Crystal; Symmetry; Method; Average Y Bader charge [e]; Average Sc Bader charge [e]; Average Zr Bader charge [e]
Y2ScZr; Amm2; DFT (r2SCAN); 0.90; 0.26; -2.06